Calculated properties

1. V2PdO6 [C2/c, #15]: r2SCAN B/G 3.14, longitudinal sound velocity 4.57 km/s, shear wave velocity 2.16 km/s, average elastic wave velocity vm 2.43 km/s, Debye temperature 301 K, minimal lattice thermal conductivity (k_min) 0.86 W/mK
2. GaBaAsF [P4/nmm, #129]: r2SCAN (remark: metallic, and in good metals electrons carry most of the heat) B/G 3.06, longitudinal sound velocity 3.48 km/s, shear wave velocity 1.66 km/s, average elastic wave velocity vm 1.87 km/s, Debye temperature 197 K, minimal lattice thermal conductivity (k_min) 0.48 W/mK
3. Na2SeO3 [P21/c, #14]: r2SCAN B/G 1.66, longitudinal sound velocity 4.41 km/s, shear wave velocity 2.55 km/s, average elastic wave velocity vm 2.83 km/s, Debye temperature 352 K, minimal lattice thermal conductivity (k_min) 0.92 W/mK
4. Ag9AlS6 [P1]: r2SCAN B/G 5.34, longitudinal sound velocity 3.55 km/s, shear wave velocity 1.38 km/s, average elastic wave velocity vm 1.56 km/s, Debye temperature 172 K, minimal lattice thermal conductivity (k_min) 0.48 W/mK
5. Ba2Gd2Co4O11 [P2/m]: r2SCAN+U (remark: metallic, and in good metals electrons carry most of the heat) B/G 1.97, longitudinal sound velocity 5.90 km/s, shear wave velocity 3.24 km/s, average elastic wave velocity vm 3.61 km/s, Debye temperature 467 K, minimal lattice thermal conductivity (k_min) 1.3 W/mK
6. Zn7Ba2F18 [P-1, #2]: r2SCAN B/G 2.54, longitudinal sound velocity 4.81 km/s, shear wave velocity 2.45 km/s, average elastic wave velocity vm 2.74 km/s, Debye temperature 350 K, minimal lattice thermal conductivity (k_min) 1.0 W/mK
7. Na8TiAs4 [Fd-3m]: r2SCAN B/G 1.77, longitudinal sound velocity 4.19 km/s, shear wave velocity 2.38 km/s, average elastic wave velocity vm 2.65 km/s, Debye temperature 270 K, minimal lattice thermal conductivity (k_min) 0.59 W/mK
8. Fe3NaO5 [Pnnm, #58]: r2SCAN+U B/G 2.09, longitudinal sound velocity 6.87 km/s, shear wave velocity 3.71 km/s, average elastic wave velocity vm 4.14 km/s, Debye temperature 558 K, minimal lattice thermal conductivity (k_min) 1.6 W/mK
9. antiperovskite PbSr3O [Pm-3m, #221]: r2SCAN+rVV10 B/G 1.20, longitudinal sound velocity 4.16 km/s, shear wave velocity 2.61 km/s, average elastic wave velocity vm 2.88 km/s, Debye temperature 285 K, minimal lattice thermal conductivity (k_min) 0.58 W/mK
10. InLaCa2Te4 [P2/m, #10]: r2SCAN+rVV10 B/G 1.87, longitudinal sound velocity 3.59 km/s, shear wave velocity 2.01 km/s, average elastic wave velocity vm 2.24 km/s, Debye temperature 206 K, minimal lattice thermal conductivity (k_min) 0.40 W/mK
11. Cu2InGaSe4 [I-42m]: r2SCAN B/G 2.42, longitudinal sound velocity 4.26 km/s, shear wave velocity 2.20 km/s, average elastic wave velocity vm 2.46 km/s, Debye temperature 257 K, minimal lattice thermal conductivity (k_min) 0.59 W/mK
12. InSbSe3 [Pnma]: r2SCAN+rVV10 B/G 2.11, longitudinal sound velocity 2.91 km/s, shear wave velocity 1.57 km/s, average elastic wave velocity vm 1.75 km/s, Debye temperature 174 K, minimal lattice thermal conductivity (k_min) 0.37 W/mK
13. SnSO4 [Pnma, #62]: r2SCAN+rVV10 B/G 1.80, longitudinal sound velocity 3.46 km/s, shear wave velocity 1.95 km/s, average elastic wave velocity vm 2.17 km/s, Debye temperature 270 K, minimal lattice thermal conductivity (k_min) 0.71 W/mK
14. scheelite-type WBaO4 [I41/a, #88]: r2SCAN B/G 2.42, longitudinal sound velocity 3.94 km/s, shear wave velocity 2.03 km/s, average elastic wave velocity vm 2.28 km/s, Debye temperature 265 K, minimal lattice thermal conductivity (k_min) 0.68 W/mK
15. Pt4NiFe5 [Pmmm, #47]: r2SCAN (remark: metallic, and in good metals electrons carry most of the heat) B/G 2.59, longitudinal sound velocity 4.81 km/s, shear wave velocity 2.43 km/s, average elastic wave velocity vm 2.73 km/s, Debye temperature 341 K, minimal lattice thermal conductivity (k_min) 0.95 W/mK
16. RuSr3N3 [P63/m, #176]: r2SCAN (remark: metallic, and in good metals electrons carry most of the heat) B/G 1.73, longitudinal sound velocity 4.86 km/s, shear wave velocity 2.77 km/s, average elastic wave velocity vm 3.08 km/s, Debye temperature 340 K, minimal lattice thermal conductivity (k_min) 0.79 W/mK
17. Sc6Ge2TeS3 [C2/m, #12]: r2SCAN (remark: metallic, and in good metals electrons carry most of the heat) B/G 1.50, longitudinal sound velocity 6.03 km/s, shear wave velocity 3.58 km/s, average elastic wave velocity vm 3.97 km/s, Debye temperature 434 K, minimal lattice thermal conductivity (k_min) 0.99 W/mK
18. SrBaSi [Pnma, #62]: r2SCAN B/G 1.92, longitudinal sound velocity 3.23 km/s, shear wave velocity 1.79 km/s, average elastic wave velocity vm 1.99 km/s, Debye temperature 179 K, minimal lattice thermal conductivity (k_min) 0.35 W/mK
19. Cu2Pd3Ca [P6/mmm, #191]: r2SCAN (remark: metallic, and in good metals electrons carry most of the heat) B/G 2.29, longitudinal sound velocity 4.89 km/s, shear wave velocity 2.57 km/s, average elastic wave velocity vm 2.87 km/s, Debye temperature 334 K, minimal lattice thermal conductivity (k_min) 0.85 W/mK
20. ZnWNb2 [P4/mmm, #123]: r2SCAN (remark: metallic, and in good metals electrons carry most of the heat) B/G 2.27, longitudinal sound velocity 5.27 km/s, shear wave velocity 2.78 km/s, average elastic wave velocity vm 3.11 km/s, Debye temperature 364 K, minimal lattice thermal conductivity (k_min) 0.93 W/mK
21. MoTi4C4N [R-3m, #166]: r2SCAN (remark: metallic, and in good metals electrons carry most of the heat) B/G 1.39, longitudinal sound velocity 9.88 km/s, shear wave velocity 5.99 km/s, average elastic wave velocity vm 6.62 km/s, Debye temperature 914 K, minimal lattice thermal conductivity (k_min) 2.6 W/mK
22. C15H15FN2OS [Cc, #9]: r2SCAN+rVV10 B/G 2.69, longitudinal sound velocity 3.52 km/s, shear wave velocity 1.76 km/s, average elastic wave velocity vm 1.97 km/s, Debye temperature 282 K, minimal lattice thermal conductivity (k_min) 0.90 W/mK
23. Sc3AsSe2 [C2/m, #12]: r2SCAN (remark: metallic, and in good metals electrons carry most of the heat) B/G 1.62, longitudinal sound velocity 5.63 km/s, shear wave velocity 3.28 km/s, average elastic wave velocity vm 3.63 km/s, Debye temperature 395 K, minimal lattice thermal conductivity (k_min) 0.91 W/mK
24. Pt3Ni7 [Pmm2, #25]: r2SCAN (remark: metallic, and in good metals electrons carry most of the heat) B/G 2.51, longitudinal sound velocity 5.00 km/s, shear wave velocity 2.55 km/s, average elastic wave velocity vm 2.86 km/s, Debye temperature 370 K, minimal lattice thermal conductivity (k_min) 1.1 W/mK
25. Au2PdSc3 [P4/mmm, #123]: r2SCAN (remark: metallic, and in good metals electrons carry most of the heat) B/G 3.11, longitudinal sound velocity 4.26 km/s, shear wave velocity 2.02 km/s, average elastic wave velocity vm 2.27 km/s, Debye temperature 254 K, minimal lattice thermal conductivity (k_min) 0.65 W/mK
26. BiSr4AsO [I4mm, #107]: r2SCAN+rVV10 B/G 1.47, longitudinal sound velocity 4.03 km/s, shear wave velocity 2.41 km/s, average elastic wave velocity vm 2.67 km/s, Debye temperature 257 K, minimal lattice thermal conductivity (k_min) 0.52 W/mK
27. Ga2Zr5Sb2 [Cmce, #64]: r2SCAN (remark: metallic, and in good metals electrons carry most of the heat) B/G 2.77, longitudinal sound velocity 4.78 km/s, shear wave velocity 2.36 km/s, average elastic wave velocity vm 2.65 km/s, Debye temperature 283 K, minimal lattice thermal conductivity (k_min) 0.68 W/mK
28. AgRh2Ca4 [I4/mmm, #139]: r2SCAN (remark: metallic, and in good metals electrons carry most of the heat) B/G 2.20, longitudinal sound velocity 4.22 km/s, shear wave velocity 2.24 km/s, average elastic wave velocity vm 2.51 km/s, Debye temperature 258 K, minimal lattice thermal conductivity (k_min) 0.58 W/mK
29. Ag8Te [I4/mmm, #139]: r2SCAN (remark: metallic, and in good metals electrons carry most of the heat) B/G 4.01, longitudinal sound velocity 3.46 km/s, shear wave velocity 1.50 km/s, average elastic wave velocity vm 1.69 km/s, Debye temperature 190 K, minimal lattice thermal conductivity (k_min) 0.51 W/mK
30. La3CI5 [P-1, #2]: r2SCAN+rVV10 B/G 1.70, longitudinal sound velocity 2.63 km/s, shear wave velocity 1.51 km/s, average elastic wave velocity vm 1.68 km/s, Debye temperature 149 K, minimal lattice thermal conductivity (k_min) 0.28 W/mK
31. ordered Hf0.5Zr1.5Pt [P4mm, #99]: r2SCAN (remark: metallic, and in good metals electrons carry most of the heat) B/G 2.46, longitudinal sound velocity 4.42 km/s, shear wave velocity 2.27 km/s, average elastic wave velocity vm 2.54 km/s, Debye temperature 280 K, minimal lattice thermal conductivity (k_min) 0.68 W/mK
32. RuLa5 [C2/m, #12]: r2SCAN (remark: metallic, and in good metals electrons carry most of the heat) B/G 1.66, longitudinal sound velocity 2.56 km/s, shear wave velocity 1.48 km/s, average elastic wave velocity vm 1.64 km/s, Debye temperature 152 K, minimal lattice thermal conductivity (k_min) 0.30 W/mK